Simulation summary

At the r2SCAN+U level, Rb3Cu2FeCl9 (P-3m1) shows a unit cell volume (Z = 1) of 357.3 Å³ and a volume per atom of 23.82 Å³. At the r2SCAN level, Sc4Sn2N (I4/mmm) shows a unit cell volume of 286.0 Å³, a number of formula units Z of 2 and a volume per atom of 20.43 Å³. At the PBEsol level, YSc2Ga3N6 (C2/m) shows a unit cell volume of 270.1 Å³ and a number of formula units Z of 2. At the HSE06 level, SrCuGe3 (I4mm) shows a unit cell volume (10 atoms) of 201.7 Å³. At the r2SCAN level, Ti7Ge (P-6m2) shows a unit cell volume of 1194 Å³ and a number of formula units Z of 9. At the r2SCAN level, LaYAl2 (Amm2) shows a unit cell volume (8 atoms) of 223.3 Å³. According to r2SCAN, MoMn3B4 (Pmm2) has a unit cell volume (8 atoms) of 72.00 Å³ and a volume per atom of 9.000 Å³. According to rev-vdW-DF2, CO2 (Cmce) has a unit cell volume of 171.9 Å³ and a number of formula units Z of 4. At the PBEsol+U level, wurtzite CuCl (P6_3mc) shows a unit cell volume of 74.50 Å³ and a number of formula units Z of 2. At the r2SCAN+rVV10 level, MgZn3Se4 (I-42m) shows a unit cell volume of 373.0 Å³ and a number of formula units Z of 2. At the PBE level, In4NAs3 (Cmmm) shows a unit cell volume (16 atoms) of 337.7 Å³ and a volume per atom of 21.10 Å³. According to PET-OMat-S (machine-learned potential), ZnSiN2 (R3m) has a unit cell volume (hexagonal axes) of 129.1 Å³ and a number of formula units Z of 3.